Computed values

Task: estimate the DFT (r2SCAN) result for Li3MnV2Se6 in C2/m, monoclinic.
Answer: average Li Bader charge 0.90 e, average Mn Bader charge 1.22 e, average V Bader charge 1.40 e and average Se Bader charge -1.12 e

Q: What does DFT (r2SCAN) give for Ca8NiAu2 in C2/m?
A: The calculated band gap with SOC is 0.00 eV.

Task: estimate the DFT (r2SCAN) result for NiRuIr3 in P21/m, monoclinic.
Answer: electric field gradient Vzz at Ni -0.48 ×10²¹ V/m², Ni quadrupolar coupling magnitude 1.87 MHz, max. NQR freq. (Ni) 0.943 MHz, electric field gradient Vzz at Ru 2.01 ×10²¹ V/m² and asymmetry parameter η of the Ru EFG tensor 0.33

Task: estimate the HSE06+BSE result for CaRhO6I in P312, trigonal.
Answer: lowest bright exciton energy 2.469 eV

Task: estimate the r2SCAN+rVV10 result for an Ag (111)/TaO2 (100) junction.
Answer: work of separation 0.684 J/m^2, closest atomic contact across the interface 2.48 Å and Φ(Ag) − Φ(TaO2) 0.224 eV

Task: estimate the r2SCAN+rVV10 result for Hg2IBr in I4mm, tetragonal.
Answer: in-plane (ab) electron effective mass 0.82 m_e and effective electron mass in the c direction 0.12 m_e

Q: What does PET-OMat-S (machine-learned potential) give for SiN2 in Pa-3 (+1.2% uniaxial strain along [001])?
A: The cell volume per atom is 8 Å3/atom.

Task: estimate the DFT (r2SCAN) result for Na8Si7O18 in R-3m, rhombohedral.
Answer: average Bader volume per Na atom 7.7 Å^3, average Bader volume per Si atom 2.8 Å^3 and average Bader volume per O atom 15.8 Å^3

Q: What does r2SCAN+rVV10 give for CuC2NH2Br in P-1?
A: The elastic constant C45 is -2.0 GPa, the elastic constant C46 is 0.9 GPa and the elastic constant C56 is -4.1 GPa.

Q: What does DFT (r2SCAN) give for Na3In3RuO8 in R-3m, rhombohedral?
A: The average Na Bader charge is 0.88 e, the average In Bader charge is 1.89 e, the average Ru Bader charge is 1.81 e and the average O Bader charge is -1.26 e.

Task: estimate the r2SCAN+rVV10 with HSE06 band edges result for Li on Zn's site in CdZn4Te4S in Imm2 (site 4d at 0 0.41 0.05).
Answer: acceptor ionization energy (0/-) 0.05 eV and Ec − ε(0/-) 1.97 eV

Task: estimate the DFT (r2SCAN) result for Sc6P5Se in C2/m, monoclinic.
Answer: R at λ = 450 nm 38 %, R at λ = 550 nm 40 %, R at λ = 633 nm 38 % and R at λ = 650 nm 37 %

Task: estimate the r2SCAN with HSE06 band edges result for a Cl atom occupying an O lattice site in rhombohedral BiAlO3 in R3c, rhombohedral (optimal growth conditions for forming the defect) (remark: further charges may be stable).
Answer: E_f(q = +1, EF = E_VBM) 1.22 eV and E_f(q = 0, EF = E_VBM) 5.35 eV

Q: What does DFT (r2SCAN) give for SrPtZnGa in R3m, rhombohedral?
A: The density of states at the Fermi level is 0.39 per eV per atom.

Q: What does DFT (r2SCAN) give for Sc2In3Al in Cmmm, orthorhombic?
A: The electric field gradient Vzz at Sc is 0.67 ×10²¹ V/m², the asymmetry parameter η of the Sc EFG tensor is 0.98, the Sc quadrupolar coupling magnitude is 3.57 MHz, the max. NQR freq. (Sc) is 0.686 MHz, the electric field gradient Vzz at Al is -2.56 ×10²¹ V/m² and the asymmetry parameter η of the Al EFG tensor is 0.77.

Q: What does r2SCAN+rVV10 give for CdGa2SnAs4 in I-42m, tetragonal?
A: The Ga–As nearest-neighbor distance is 2.47 Å, the Cd–As nearest-neighbor distance is 2.60 Å and the Sn–As nearest-neighbor distance is 2.60 Å.

Q: What does DFT (r2SCAN) give for W3Ru3Cd in Cm, monoclinic?
A: The E_hull (compound itself excluded from the hull) is 76 meV per atom, the cohesive energy Ec is 6.22 eV atom⁻¹ and the Fermi-level density of states is 0.69 per eV per atom.

Task: estimate the DFT (r2SCAN) result for recoil-free γ-ray resonance absorption by iridium-193 in RuIr2Sn7 in Fmm2, orthorhombic.
Answer: mean isomer shift δ with respect to metallic iridium -0.74 mm/s

Task: estimate the DFT (r2SCAN) result for CuPtGaO4 in Imma, orthorhombic (calculated at 600 K).
Answer: cubic anharmonicity of the forces at classical thermal amplitudes as a percentage of the harmonic term 22, four-phonon percentage of the total scattering rate of heat-carrying phonons 21 and Wigner coherence term as a percentage of total κL 15

Task: estimate the hybrid DFT (HSE06) result for CrSb(SeO3)4 in P21/c, monoclinic.
Answer: maximum absolute site-projected moment within Cr spheres 2.45 Bohr magnetons

Task: estimate the hybrid DFT (HSE06) result for the random-alloy phase of Cd0.643Mg0.357SiAs2 in I-42d, tetragonal.
Answer: calculated band gap with SOC 1.73 eV

Q: What does r2SCAN+rVV10 give for Cd4AsTe2I in I-42m?
A: The shear modulus μ is 11.7 GPa, the Young's modulus (Y) is 31.9 GPa, the Poisson's ratio is 0.36, the density ρ is 5.55 g/cm^3, the bulk modulus −V(∂P/∂V) is 39.0 GPa and the Ranganathan–Ostoja-Starzewski anisotropy index is 1.1.

Q: What does DFT (r2SCAN) give for PtGa5 in I4/mcm, tetragonal?
A: The real part of the dielectric function at 633 nm is 3.5 and the imaginary part of the dielectric function at 633 nm is 43.

Q: What does DFT (r2SCAN) give for GdIrIn in P-62m, hexagonal (remark: the magnetic order is undecided)?
A: The max. atomic moment is 7.09 Bohr magnetons, the saturation magnetisation μ_0M_s is 0.00 T, the absolute spin polarisation at the Fermi level is 0.00 % and the energy advantage of parallel spin alignment over the best alternative arrangement is -4 meV per magnetic atom.